Simulation summary

crystal	space group	method	elastic modulus C44 [GPa]	Hill-averaged Poisson ratio	longitudinal sound speed in the polycrystalline material [km/s]	transverse elastic wave velocity in the polycrystal [km/s]	θD^el [K]
Ba2PtCuSb2	P-6m2	PET-OMAD-S (machine-learned potential)	23.69	0.312	3.364	1.758	191.5
NaCdPS4	I-4	MACE-MPA-0 (machine-learned potential)	6.39	0.393	3.472	1.458	163.8